Simulation summary

- Ca₂V₂O₇ (calcium pyrovanadate) [P1̄], (001) surface: band alignment (HSE06, as a correction to r²SCAN) (remark: about 0.3 eV less on a face of like energy) ΔE_c vs cubic SiC (HSE06) 1.12 eV, HSE06 barrier height min(Φ_e, Φ_h) from SiC (cubic) for the most stable surface orientation 1.12 eV